Computed values

Calculations on Nb$_2$Ba$_3$O$_7$ [Cmmm, orthorhombic] with r2SCAN+rVV10 yield a mean Ba Bader volume of 22.7 Å^3, a mean Nb Bader volume of 9.8 Å^3 and a mean O Bader volume of 13.3 Å^3.

With HSE06+BSE, we obtain for SnZrO$_4$ [I-4m2, tetragonal] an electron–hole binding energy of the lowest direct excitonic state of 0.550 eV, a lowest bright exciton energy of 4.676 eV and a real part of the complex refractive index at 589 nm with excitonic effects of 2.028.

With r2SCAN shifted to the HSE06 gap, we obtain for RbCO$_2$N$_5$ [Cc, monoclinic] a n$_∞$ of 1.68, an ε$_{inf}$ of 2.83, a refractive index at 589 nm of 1.73, a static electronic birefringence of 0.222, a birefringence Δn at 589 nm of 0.236 and a V$_d$ of 21.

With DFT (r2SCAN), we obtain for Yb$_2$Ge [Pnma, orthorhombic] a real relative permittivity (n² − k²) at 633 nm of 13 and an imaginary permittivity ε″ at 633 nm of 18.

With DFT (r2SCAN), we obtain for Au$_2$Ag$_5$Pd [Cm, monoclinic] a real relative permittivity (n² − k²) at 633 nm of -11 and an imaginary permittivity ε″ at 633 nm of 8.7.

Calculations on Ti$_5$ZrN$_6$ [C2/m, monoclinic] with DFT (r2SCAN) yield a T$_{vis}$ of a 10 nm film of 71 %, a width of the hyperbolic region of 0.00 eV and a mean imaginary part of the interband dielectric function from 800 to 2500 nm of 10.

With hybrid DFT (HSE06), we obtain for Pb$_3$SeS$_2$ [C2/c, monoclinic] a theoretical E$_g$ (direct) of 0.77 eV, a theoretical electronic band gap E$_g$ with SOC included of 0.25 eV and a theoretical minimum direct band gap with spin-orbit coupling of 0.25 eV.

Calculations on Rb$_4$SSe [P4/mmm, tetragonal] (-0.5% biaxial strain in the (001) plane) with DFT-PBEsol yield a minimum optical phonon frequency ω$_{min}$ at the Γ point (imaginary modes negative) of 48.71 cm⁻¹, an average electronic part of the relative permittivity of 3.346, a direction-averaged n(0) of 1.829 and an optical anisotropy Δn (n$_e$ − n$_o$) of 0.002.